KGa2AsS2 (#115) | G₀W₀@r2SCAN (with r2SCAN's spin-orbit coupling added) | calculated minimum direct band gap (G0W0+SOC) 2.33 eV | lowest direct bandgap relative to the fundamental bandgap (one-shot GW with spin-orbit interaction) 0.00 eV